DFT results

r2SCAN+rVV10 run on PtSi(011) (Pnma) deposited on GeTe(11-20) (R3m) (remark: this method failed a lab check: work of separation) finished: work of separation = 1.12 J/m²
r2SCAN+rVV10 run on SnSe(010) (Cmcm) deposited on K2UO4(001) (I4/mmm) finished: work of separation = 0.41 J/m², shortest nearest-neighbour distance across the interface = 2.97 Å, interfacial dipole energy = 1.23 eV
r2SCAN+rVV10 run on C2/c LaNbO4(110) on I41/a SrMoO4(101), fit 2 finished: work of separation = 1.94 J/m², shortest nearest-neighbour distance across the interface = 2.50 Å, interfacial dipole energy = 0.318 eV
r2SCAN+rVV10 run on O-terminated delafossite-type PtCoO2(0001) with a Pd(001) overlayer finished: work of separation = 2.44 J/m², work of adhesion Wad (at most 2γ_metal) = 2.44 J/m², Young contact angle θY = 81 degrees, interface spacing = 2.00 Å
r2SCAN+rVV10 run on Nb(100) (Im-3m) deposited on Ti5Si3(10-10) (P6_3/mcm) finished: work of separation = 4.10 J/m², shortest nearest-neighbour distance across the interface = 2.45 Å, work function difference (Nb minus Ti5Si3) = -0.08 eV
r2SCAN+rVV10 run on ZnSe(110) (F-43m) deposited on ZrO2(110) (Fm-3m) finished: work of separation = 0.685 J/m², shortest nearest-neighbour distance across the interface = 1.90 Å, interfacial dipole energy = 1.91 eV
r2SCAN+rVV10 run on matlockite-type BiOCl(001) with an Ir(111) overlayer (remark: this method failed a lab check: a work of adhesion's change between two substrates) finished: work of separation = 0.44 J/m², work of adhesion Wad (at most 2γ_metal) = 0.44 J/m², Young contact angle θY = 148 degrees
r2SCAN+rVV10 run on NaCl(110) (Fm-3m) deposited on Sr3As4(010) (Fdd2), lattice match 2 finished: work of separation = 0.558 J/m², shortest nearest-neighbour distance across the interface = 2.83 Å, interfacial dipole energy = -0.128 eV